Computed values

r2SCAN run on ZrAl (P4/mmm) finished: ρ × λ (worst axis) = 13.3 ×10⁻¹⁶ Ω m²
r2SCAN+U run on calcium chromium oxide CaCr2O4 (Pnma) finished: net magnetic moment μ = 0.00 μ_B/atom
r2SCAN+rVV10 run on La3SbN (P6_3/mmc) finished: plasma frequency = 3.03 eV, √⟨v_F²⟩ = 3.99 ×10⁵ m/s, resistivity–mean free path product (ρλ) = 23.4 ×10⁻¹⁶ Ω m², lowest plasma frequency ω_p = 2.94 eV, maximum Drude plasma frequency = 3.20 eV, resistivity scaling figure of merit ρλ for the best axis = 19.8 ×10⁻¹⁶ Ω m²
mBJ run on MgAlInS2Te2 (C2) (remark: doubtful) finished: harmonic mean of the directional hole effective masses = 0.719 m_e